DFT results

Calculations on La3AlGe2 (Pnma) with r2SCAN meta-GGA yield a La 5d orbital occupancy per atom of 2.1, a La 5d-band center vs. EF (occupied states) of -1.59 eV, a La 4f orbital occupancy per atom of 0.1, a La 4f-band center vs. EF (occupied states) of -1.33 eV, an Al 3p orbital occupancy per atom of 2.0 and an Al 3p-band center vs. EF (occupied states) of -2.90 eV.
Calculations on Pd8BiAs2 (P-1) with r2SCAN meta-GGA yield an As 4s orbital occupancy per atom of 1.6, an As 4s-band center vs. EF (occupied states) of -12.07 eV, an As 4p orbital occupancy per atom of 3.4 and an As 4p-band center vs. EF (occupied states) of -4.85 eV.
Calculations on h-ZrRuP (P-62m) with r2SCAN meta-GGA yield a Zr 4d orbital occupancy per atom of 3.1, a Zr 4d-band center vs. EF (occupied states) of -3.14 eV, a Ru 4d orbital occupancy per atom of 7.3, a Ru 4d-band center vs. EF (occupied states) of -2.86 eV, a P 3p orbital occupancy per atom of 3.6 and a P 3p-band center vs. EF (occupied states) of -5.02 eV.
With r2SCAN meta-GGA, we obtain for rubidium polyphosphate (Cmcm) a Rb 4p orbital occupancy per atom of 6.0, a centre of gravity of the occupied Rb 4p states with respect to the top of the valence band of -8.38 eV, a P 3p orbital occupancy per atom of 1.1, a centre of gravity of the occupied P 3p states with respect to the top of the valence band of -5.50 eV, an O 2p orbital occupancy per atom of 5.0 and a centre of gravity of the occupied O 2p states with respect to the top of the valence band of -2.61 eV.
Calculations on ZrCu4Al2 (P21/m) with r2SCAN meta-GGA yield a Zr 4d orbital occupancy per atom of 3.2, a Zr 4d-band center vs. EF (occupied states) of -2.32 eV, a Cu 3d orbital occupancy per atom of 9.7, a Cu 3d-band center vs. EF (occupied states) of -3.59 eV, an Al 3p orbital occupancy per atom of 2.7 and an Al 3p-band center vs. EF (occupied states) of -3.47 eV.
With r2SCAN meta-GGA, we obtain for Mg3ZrRh2 (Amm2) a Zr 4d orbital occupancy per atom of 3.3, a Zr 4d-band center vs. EF (occupied states) of -2.53 eV, a Rh 4d orbital occupancy per atom of 8.6 and a Rh 4d-band center vs. EF (occupied states) of -2.90 eV.
Calculations on YVMnGe2 (I-4m2) with r2SCAN meta-GGA yield a Ge 4s orbital occupancy per atom of 1.4, a Ge 4s-band center vs. EF (occupied states) of -9.32 eV, a Ge 4p orbital occupancy per atom of 3.2 and a Ge 4p-band center vs. EF (occupied states) of -3.20 eV.
With r2SCAN meta-GGA, we obtain for HfPdGe (P-62m) a Ge 4p orbital occupancy per atom of 3.1 and a Ge 4p-band center vs. EF (occupied states) of -3.57 eV.
With r2SCAN meta-GGA, we obtain for Cr4AlC2P (P-6m2) a Cr 3d orbital occupancy per atom of 5.1, a Cr 3d-band center vs. EF (occupied states) of -2.72 eV, an Al 3p orbital occupancy per atom of 2.2, an Al 3p-band center vs. EF (occupied states) of -3.63 eV, a C 2p orbital occupancy per atom of 3.3 and a C 2p-band center vs. EF (occupied states) of -4.69 eV.
With r2SCAN meta-GGA, we obtain for Y2Ni3P4 (P-4m2) an Y 4d orbital occupancy per atom of 2.3, a Ni 3d orbital occupancy per atom of 8.9, a Ni 3d-band center vs. EF (occupied states) of -2.55 eV, a P 3p orbital occupancy per atom of 3.7 and a P 3p-band center vs. EF (occupied states) of -4.74 eV.
With r2SCAN meta-GGA, we obtain for La2MnInS5 (Cmc21) a La 5d orbital occupancy per atom of 1.7, a La 4f orbital occupancy per atom of 0.2, a La 4f-band center vs. EF (occupied states) of -3.16 eV, a Mn 3d orbital occupancy per atom of 5.3, a Mn 3d-band center vs. EF (occupied states) of -3.84 eV and an In 5s orbital occupancy per atom of 1.3.
Calculations on AuGa (Pnma) with r2SCAN meta-GGA yield an Au 5d orbital occupancy per atom of 9.5, an Au 5d-band center vs. EF (occupied states) of -5.49 eV, a Ga 4s orbital occupancy per atom of 1.3, a Ga 4s-band center vs. EF (occupied states) of -6.59 eV, a Ga 4p orbital occupancy per atom of 2.2 and a Ga 4p-band center vs. EF (occupied states) of -4.29 eV.
With r2SCAN+rVV10, we obtain for BeSb2 (C2/c) a Sb 5s orbital occupancy per atom of 1.4, a centre of gravity of the occupied Sb 5s states with respect to the top of the valence band of -9.77 eV, a Sb 5p orbital occupancy per atom of 3.2 and a centre of gravity of the occupied Sb 5p states with respect to the top of the valence band of -3.17 eV.
With r2SCAN meta-GGA, we obtain for Sr2PdZn6 (P-3m1) a Pd 4d orbital occupancy per atom of 9.6, a Pd 4d-band center vs. EF (occupied states) of -2.98 eV, a Zn 3d orbital occupancy per atom of 10 and a Zn 3d-band center vs. EF (occupied states) of -7.43 eV.
With r2SCAN meta-GGA, we obtain for Rh2PtIn3 (P-3m1) a Rh 4d orbital occupancy per atom of 8.5, a Rh 4d-band center vs. EF (occupied states) of -2.39 eV, a Pt 5d orbital occupancy per atom of 9.1, a Pt 5d-band center vs. EF (occupied states) of -3.72 eV, an In 5s orbital occupancy per atom of 0.9 and an In 5s-band center vs. EF (occupied states) of -7.13 eV.
Calculations on SrAg2MnBr8 (P2/m) with r2SCAN+U+rVV10 yield an Ag 4d orbital occupancy per atom of 9.7, an Ag 4d-band center vs. EF (occupied states) of -3.10 eV, a Mn 3d orbital occupancy per atom of 5.2, a Mn 3d-band center vs. EF (occupied states) of -3.77 eV, a Br 4p orbital occupancy per atom of 5.5 and a Br 4p-band center vs. EF (occupied states) of -2.20 eV.
Calculations on AgC3O4N (Pbca) with r2SCAN meta-GGA yield a N 2p orbital occupancy per atom of 1.9 and a centre of gravity of the occupied N 2p states with respect to the top of the valence band of -8.55 eV.
Calculations on YGeSe (P4/nmm) with r2SCAN meta-GGA yield an Y 4d orbital occupancy per atom of 1.9, a Ge 4s orbital occupancy per atom of 1.5, a Ge 4s-band center vs. EF (occupied states) of -7.92 eV, a Ge 4p orbital occupancy per atom of 2.7, a Se 4p orbital occupancy per atom of 4.6 and a Se 4p-band center vs. EF (occupied states) of -2.95 eV.
With r2SCAN meta-GGA, we obtain for Fe3Rh12Zn (P4/mmm) a Fe 3d orbital occupancy per atom of 6.4, a Fe 3d-band center vs. EF (occupied states) of -3.68 eV, a Rh 4d orbital occupancy per atom of 8.3, a Rh 4d-band center vs. EF (occupied states) of -2.80 eV, a Zn 3d orbital occupancy per atom of 10 and a Zn 3d-band center vs. EF (occupied states) of -7.10 eV.
With r2SCAN+rVV10, we obtain for Rb2HgTeSe (P21/m) a Te 5p orbital occupancy per atom of 5.0, a centre of gravity of the occupied Te 5p states with respect to the top of the valence band of -1.68 eV, a Se 4p orbital occupancy per atom of 5.2 and a centre of gravity of the occupied Se 4p states with respect to the top of the valence band of -1.13 eV.
Calculations on Cs2Hg2SnCl4 (I4/mmm) with r2SCAN+rVV10 yield a Sn 5p orbital occupancy per atom of 1.9, a Cl 3p orbital occupancy per atom of 5.7 and a Cl 3p-band center vs. EF (occupied states) of -3.67 eV.
Calculations on C3H7Br2NO2Pb (P21/c) with r2SCAN+rVV10 yield a N 2p orbital occupancy per atom of 3.8, a centre of gravity of the occupied N 2p states with respect to the top of the valence band of -8.32 eV, a H 1s orbital occupancy per atom of 0.6, a centre of gravity of the occupied H 1s states with respect to the top of the valence band of -6.49 eV, a Pb 6s orbital occupancy per atom of 2.0 and a centre of gravity of the occupied Pb 6s states with respect to the top of the valence band of -6.30 eV.
With r2SCAN+rVV10, we obtain for C10H17NO3S (P-1) a N 2p orbital occupancy per atom of 4.0, a centre of gravity of the occupied N 2p states with respect to the top of the valence band of -6.98 eV, a S 3p orbital occupancy per atom of 1.4 and a centre of gravity of the occupied S 3p states with respect to the top of the valence band of -6.05 eV.
Calculations on Sr6Pd3Ag (P21/m) with r2SCAN meta-GGA yield a Pd 4d orbital occupancy per atom of 9.7, a Pd 4d-band center vs. EF (occupied states) of -2.73 eV, an Ag 4d orbital occupancy per atom of 9.9 and an Ag 4d-band center vs. EF (occupied states) of -5.00 eV.